With r²SCAN+SOC, we obtain for Ni6AgAl (P4/mmm) a magnetic hardness parameter of 1.83, an upper limit of the energy product of 25 kJ/m³ and a spin part of the magnetisation of 0.36 T.

Calculations on BaCo12B6 (R-3m) with r²SCAN+SOC yield a magnetic hardness parameter of 1.30, an upper limit of the energy product of 72 kJ/m³ and a spin part of the magnetisation of 0.60 T.